B3 TiN / DFT (PBEsol) / unit-cell volume (Z = 4): 94.39 Å³
Pt2SSe3 (P2/m, monoclinic) / PBE+D3(BJ) / unit cell volume: 230.7 Å³ / number of formula units Z: 2